Ni7Pt3 (No. 25) by r2SCAN+SOC -> magnetic anisotropy constant 1.33 MJ/m³, magnetic anisotropy energy 0.14 meV per magnetic atom, magnetic anisotropy field 5.3 T, magnetic hardness parameter 2.06, bound on the energy product 79 kJ/m³, spin magnetisation 0.63 T
NaAlSbH (No. 186) by PET-OMat-S (machine-learned potential) (remark: without LO-TO splitting) -> top optical phonon 1610 cm⁻¹
K3MnCrO8 (R3m), holes by r2SCAN+SOC (remark: The undoped crystal's own electrons and holes change the coefficient by 10 μV/K or more up to 10¹⁹ per cm³ at 900 K, and the second set's often at heavier doping and lower temperature too. Those values hang on the gap, and on giving electrons and holes the same relaxation time. r2SCAN usually makes a gap too narrow. HSE06 gives these bands a gap of 2.05 eV) -> highest power factor over relaxation time (300 K) 6.8 ×10¹⁰ W/(m K² s), highest power factor over relaxation time (600 K) 13 ×10¹⁰ W/(m K² s), highest power factor over relaxation time (900 K) 13 ×10¹⁰ W/(m K² s)
W2S3Se (R3m), -3.6% biaxial strain in the (0001) plane by PET-MAD-S 1.6+D3(BJ) (machine-learned potential) -> energy relative to the unstrained cell 45.70 meV/atom, mean in-plane stress, positive in tension -11.25 GPa
CaRhGa (No. 62) by r2SCAN -> field gradient Vzz (Ca) -1.16 ×10²¹ V/m², field gradient's asymmetry (Ca) 0.49, quadrupole coupling size (Ca) 1.15 MHz, highest NQR line (Ca) 0.239 MHz, field gradient Vzz (Rh) -4.24 ×10²¹ V/m², field gradient's asymmetry (Rh) 0.93
CdZn2S3 (No. 9) by HSE06 -> electronic permittivity 5.18, refractive index 2.28, birefringence 0.013, reflectance below the gap 0.152, electronic polarisability 17.8 Å³ per formula unit
CuZnV2O6 (No. 15) by r2SCAN+U -> volume 12.1 Å³ per atom
V6SnGe (No. 38), 119Sn Mössbauer spectroscopy by r2SCAN -> isomer shift against CaSnO3 or SnO2 (Sn) 1.49 mm/s, quadrupole splitting (Sn) -0.08 mm/s, field gradient Vzz (Sn) 0.90 ×10²¹ V/m², field gradient's asymmetry (Sn) 0.30
InAs/InAs0.8125P0.1875 heterojunction grown on InAs(001) by HSE06+SOC -> electron barrier from the first layer into the second 0.082 eV, hole barrier from the first layer into the second 0.047 eV, calculated first layer's gap 0.300 eV, calculated second layer's gap 0.429 eV
lithium hydride (LiH) (No. 160), -4.5% biaxial strain in the (0001) plane by HSE06 -> calculated band gap 4.19 eV
CaS(100) (Fm-3m)/ThOS(001) (P4/nmm) interface by r2SCAN+rVV10 -> work of separation 1.01 J/m², shortest distance across 2.70 Å, interface dipole -1.29 eV
Ca6Mg2O (Fm-3m) by PBEsol -> bulk modulus 30 GPa
PaHTe2 (No. 160) by r2SCAN+rVV10 -> electron density of states mass 8.5 m_e, effective density of conduction states at 300 K 6.3e+20 per cm³, distance to the next conduction band 0.19 eV, hole mass 0.98 m_e, hole density of states mass 3.4 m_e, effective density of valence states at 300 K 1.6e+20 per cm³
Ag2MgGaS4 (No. 82) by r2SCAN -> elastic constant (C11) 74.2 GPa, elastic constant (C12) 63.6 GPa, elastic constant (C13) 56.3 GPa, elastic constant (C33) 68.3 GPa, elastic constant (C44) 16.1 GPa, elastic constant (C66) 24.4 GPa
Dy2Sb5 (No. 11) by r2SCAN+rVV10 -> states at the Fermi level 0.22 per eV per atom
ScSbIn2O6 (R3), 1 + 1 superlattice by OFR2 (remark: doubtful) -> hole mass (harmonic mean over directions) 2.717 m_e
La2Ir2Ni (No. 71), +4.5% biaxial strain in the (001) plane by r2SCAN -> volume 22.1 Å³ per atom
pyrite-type platinum pernitride, n-type conduction by r2SCAN+SOC -> highest power factor over relaxation time (300 K) 72 ×10¹⁰ W/(m K² s), highest power factor over relaxation time (600 K) 170 ×10¹⁰ W/(m K² s), highest power factor over relaxation time (900 K) 220 ×10¹⁰ W/(m K² s)
BeSnAsP (No. 24), O dopant on an As site by r2SCAN with HSE06 band edges -> emission width at 300 K (electron capture at charge 0) 0.35 eV
K2UNp2S6 (No. 12) by r2SCAN+rVV10 -> hole mass (along a) 5.1 m_e, hole mass (along b) 5.5 m_e
Sr2CuSi2O7 (No. 113) by r2SCAN -> field gradient Vzz (Sr) -6.99 ×10²¹ V/m², field gradient's asymmetry (Sr) 0.02, quadrupole coupling size (Sr) 51.5 MHz, highest NQR line (Sr) 8.59 MHz, field gradient Vzz (Cu) -19.4 ×10²¹ V/m², field gradient's asymmetry (Cu) 0.00
WPt9Al2 (No. 123) by r2SCAN -> elastic constant (C11) 358 GPa, elastic constant (C12) 207 GPa, elastic constant (C13) 205 GPa, elastic constant (C33) 349 GPa, elastic constant (C44) 115 GPa, elastic constant (C66) 128 GPa
LaY2TiO (No. 123) by SevenNet-0 (machine-learned potential) -> bulk modulus 66 GPa
Pt2SeS (No. 115), at 300 K by r2SCAN -> lattice thermal conductivity within one 100 nm grain (a) 17 W/(m K), lattice thermal conductivity within one 100 nm grain (b) 17 W/(m K), lattice thermal conductivity within one 100 nm grain (c) 15 W/(m K)
LiRu7Rh4 (P-6m2), spin-orbit: if heavy by r2SCAN -> resistivity at 300 K of a square wire 8 nm wide in r2SCAN, with any correction for spin-orbit coupling 11.0 μΩ cm
(100) Mo2CoNi surface (No. 139), 7.4 Å film by SCAN+rVV10 -> work function 4.42 eV
Zr4Ru (No. 87) by optB88-vdW -> density of states within about 0.2 eV of the Fermi level 1.130 states/eV per atom
LN-type zinc metatitanate, N dopant on an O site by r2SCAN with HSE06 band edges -> emission width at 300 K (electron capture at charge 0) 0.64 eV
Ga3VO7 (No. 160) by r2SCAN -> nearest neighbours (V–O) 1.66 Å, nearest neighbours (Ga–O) 1.86 Å
(110) CaCu2O4 surface (No. 88), terminated by a half layer of Ca, with O beneath, from the bulk band edges by r2SCAN -> surface electron affinity 4.93 eV
Rb2K2AgAuP2 (Pm), +0.75% biaxial strain in the (010) plane by r2SCAN -> volume 29.9 Å³ per atom
magnesium orthosilicate (Mg2SiO4) (No. 36), Te dopant on a Mg site (4-fold site), 1 in 20 by HSE06 (remark: doubtful: a label or description may not fit the structure that was computed) -> mean distance from the doped site to its 4 nearest neighbours 2.150 Å